Computed values

Within r²SCAN, 4H-gold is found to have a superconducting transition temperature for μ* = 0.10 of 0.00 K and a superconducting transition temperature for μ* = 0.16 of 0.00 K.

Ca3Ir2Zn9 (space group Immm) was studied in r²SCAN, where its real dielectric function ε1(633 nm) equals -10 and its imaginary dielectric function ε2(633 nm) equals 16.

GaAuLa (space group Pnma) was studied in r²SCAN, where its atomic volume equals 23.3 Å³ per atom.

Within r²SCAN, InPtSc (space group P-62m) is found to have a density of states at the Fermi level of 0.75 per eV per atom.

Rb2Cr2O7 (space group C2/c) was studied in r²SCAN, where its Rb-site Vzz equals -1.72 ×10²¹ V/m², its EFG asymmetry (Rb) equals 0.56, its modulus of the rubidium nuclear quadrupole coupling e²Qq/h equals 5.56 MHz, its maximum rubidium nuclear quadrupole resonance (NQR) frequency equals 2.93 MHz, its Cr-site Vzz equals 3.19 ×10²¹ V/m² and its EFG asymmetry (Cr) equals 0.32.

Within r²SCAN, neutral Va_Zr in Bi2MnZr4 (space group I4/mcm) (Zr-rich) is found to have a formation energy without structural relaxation of 2.71 eV and a change in net magnetic moment of 1.7 Bohr magnetons.

Al2Pd2NiMnTi2 (space group P-4m2) was studied in r²SCAN, where its 3d-projected local density of states at the Fermi level per eV per titanium atom equals 0.69, its 3d-projected local density of states at the Fermi level per eV per manganese atom equals 0.38, its 3d-projected local density of states at the Fermi level per eV per nickel atom equals 0.54, its 4d-projected local density of states at the Fermi level per eV per palladium atom equals 0.27 and its 3p-projected local density of states at the Fermi level per eV per aluminum atom equals 0.24.

Within r²SCAN, the (010) surface of YPd (space group Cmcm) (ending in Y over Pd) is found to have an electron work function of 3.00 eV.

ordered Ba0.2Sr0.8Te (space group I4/mmm) (at 300 K) was studied in r2SCAN+rVV10, where its 3rd-order/2nd-order force ratio in percent for thermal displacements with classical statistics equals 20, its percent of heat-carrying phonon scattering due to four-phonon processes equals 15 and its percentage of κ_lat carried by phonon coherences equals 3.

Ir3RhZr2Si4 (space group P-4m2) was studied in r²SCAN, where its reflectance dip wavelength equals 610 nm and its reflectance at the local minimum of the reflection spectrum equals 46 %.

Zn3Au9Sr (space group C2/m) was studied in r²SCAN, where its Sr-site Vzz equals -0.60 ×10²¹ V/m², its EFG asymmetry (Sr) equals 0.35, its modulus of the strontium nuclear quadrupole coupling e²Qq/h equals 4.45 MHz and its maximum strontium nuclear quadrupole resonance (NQR) frequency equals 0.735 MHz.

Within r2SCAN+U, Ca2NiTe4O10Cl2 (space group P-1) (remark: without LO-TO splitting) is found to have a highest phonon wavenumber at q = 0 (without LO–TO splitting) of 813 cm⁻¹.

Within r2SCAN+rVV10, BiLaS (space group I4/mmm) is found to have a C11 of 130 GPa, a C12 of 64.3 GPa, a C13 of 24.9 GPa, a C33 of 127 GPa, a C44 of 31.4 GPa and a C66 of 65.5 GPa.

Ir4W (space group I4/m) (on the lattice of WAu4) was studied in DFT-LDA, where its calculated electronic band gap equals 0.00 eV.

Within r²SCAN, BaPdSe2O6 (space group C2/c) (at 300 K) is found to have a phonon frequency below which 50% of the heat is carried of 40 cm⁻¹ and a phonon frequency below which 90% of the heat is carried of 264 cm⁻¹.

Within r²SCAN, YIn2 (space group Cmmm) (remark: metallic, and in good metals electrons carry most of the heat) is found to have a Pugh's ratio B/G of 1.54, a vl of 4.02 km s⁻¹, a transverse elastic wave velocity vt of 2.37 km s⁻¹, a mean acoustic wave velocity of 2.63 km s⁻¹, a ΘD of 266 K and a κph,min of 0.56 W/m·K.

IrReB2 (space group Imm2) was studied in HSE, where its calculated electronic band gap equals 0.00 eV.

Y4Sb3S (space group Pmm2) was studied in BEEF-vdW, where its formation energy per atom equals -1.25 eV atom⁻¹.

Neutral Va_Al (next to 3 As and 1 Sb) in Al6As5Sb (space group C222) (24-atom cell) was studied in GGA-PBEsol, where its calculated widest DOS gap near the Fermi level EF equals 0.724 eV and its calculated energy gap between occupied and unoccupied states equals 0.000 eV.

Within r²SCAN, Cr4MoSc (space group F-43m) is found to have a formation energy per atom of 0.25 eV atom⁻¹.

Ra2CdNpO6 (space group Fm-3m) was studied in r2SCAN+U, where its formation energy per atom equals -2.82 eV atom⁻¹.

AuF (space group P21/m) was studied in r2SCAN+rVV10, where its Au RMS displacement per axis at 0 K equals 0.033 Å and its F RMS displacement per axis at 0 K equals 0.063 Å.

Within rVV10, Bi3Sb9Se10Cl2Te6 (space group P1) (far pair) (remark: doubtful: the cells may differ in a second way, such as a distortion that only some of them made, so their differences needn't come from the stated change) is found to have a defect–defect interaction energy (negative if attractive) of 0.060 eV.

RbC4O2N2H3S (space group C2/m) was studied in r²SCAN, where its distance to the convex hull equals 78 meV atom⁻¹, its crystal binding energy relative to isolated atoms equals 4.93 eV atom⁻¹ and its mass per unit volume equals 2.25 g/cc.

Within GGA-PBEsol, Ga2AgCuZr8 (space group P422) is found to have a K0 of 116 GPa.

Within r2SCAN+rVV10, CsSrAsCl6 (space group P312) is found to have an electron effective mass in the ab plane of 2.3 m_0 and an electron effective mass me* along the c direction of 1.4 m_0.

Within HSE, CsTlGeSeS2 (space group C2/m) is found to have a calculated Eg^dir of 2.84 eV, a calculated Eg (with SOC) of 2.44 eV and a calculated min. direct gap (incl. SOC) of 2.76 eV.

Zr3O3N2 (space group Cm) was studied in r²SCAN, where its max. thickness-shear k² equals 0.3 %, its highest transverse thin-film piezoelectric coefficient e31,f equals 0.26 C m⁻² and its largest energy harvesting figure of merit e31,f²/ε equals 0.37 GPa.

Hg3TeS2 (space group Cc) was studied in r2SCAN+SOC (remark: The undoped crystal's own electrons and holes change the coefficient by 10 μV/K or more up to 10¹⁹ per cm³ at 300 K, up to 10²⁰ at 600 K and up to 10²⁰ at 900 K, and the second set's often at heavier doping and lower temperature too. Those values, of which some even have their sign reversed, hang on the gap, and on giving electrons and holes the same relaxation time. r2SCAN usually makes a gap too narrow), where its intrinsic Seebeck coefficient at 300 K equals -68 uV/K, its intrinsic Seebeck coefficient at 600 K equals -58 uV/K and its intrinsic Seebeck coefficient at 900 K equals -53 uV/K.

Within r²SCAN, SnPd5Hf (space group P4/mmm) (remark: metallic, and in good metals electrons carry most of the heat) is found to have a Pugh's ratio B/G of 2.71, a vl of 4.54 km s⁻¹, a transverse elastic wave velocity vt of 2.26 km s⁻¹, a mean acoustic wave velocity of 2.53 km s⁻¹, a ΘD of 292 K and a κph,min of 0.76 W/m·K.

Within r²SCAN, Ni6Sn2Si (space group P-62m) is found to have a bare intraband plasma frequency ħω_p of 3.36 eV, a minimum unscreened ħω_p over polarizations of 3.12 eV, a lowest plasmon excitation energy of 16.65 eV, a plasmonic quality factor −ε1/ε2 at 633 nm of 0.19, a solar absorptance of an opaque sample of 43 % and a visible light transmittance of a 10 nm film of 23 %.

FeAgO4 (space group P-1) (at 300 K) was studied in r2SCAN+U, where its frequency at 50% cumulative lattice thermal conductivity for 100 nm grains equals 65 cm⁻¹ and its frequency at 90% cumulative lattice thermal conductivity for 100 nm grains equals 175 cm⁻¹.